RbGeH$_{3}$ (germylrubidium) in R3m
functional: r2SCAN
maximum sound velocity over all directions: 3.23 km s⁻¹
minimum sound velocity over all directions: 0.35 km s⁻¹